According to r2SCAN with HSE06 band edges, Eu at the Li position in Li₄GeO₄ [Cmcm] (8g site at (0.15, 0.27, 0.25), under growth conditions most favorable to the defect) has a formation energy ΔE_f with the Fermi level at the center of the bandgap of 1.87 eV.

According to DFT-r2SCAN, the 193Ir Mössbauer spectrum of W2Ni5Ir2 [P-1] has an Ir isomer shift relative to Ir metal of 1.12 mm/s.

According to DFT-r2SCAN, Sc8Ag2Zn [C2/m] has a C11 of 118 GPa, a C12 of 40.3 GPa, a C13 of 48.6 GPa, a C22 of 131 GPa, a C23 of 44.5 GPa and a C33 of 117 GPa.

According to r2SCAN+rVV10, Pca2₁ PtGeSe(010)/P4₂/mnm GeO₂(110) has a work of separation W_sep of 0.95 J/m2, a closest atomic contact across the interface of 2.54 Å and an interface dipole Δ of -1.10 eV.

At the DFT-r2SCAN level, CrAu₆Zn₂ [P1̄] shows a net spin moment of 0.0 μB/atom.

At the DFT-r2SCAN level, the 57Fe Mössbauer spectrum of Y2FeB6 [Pbam] shows a Fe Mössbauer isomer shift with respect to α-iron of 0.25 mm/s, a Fe quadrupole splitting of 1.00 mm/s, a principal EFG component V_zz at the Fe site of 5.61 ×10²¹ V/m² and an asymmetry parameter of the electric field gradient at Fe of 0.66.

According to DFT-r2SCAN, Zr2Be2Tl [Cmmm] has a mean interband ε″ (800–2500 nm) of 30.

According to DFT-r2SCAN, NbP₃O₉ [Cc] has a compression modulus of 44 GPa.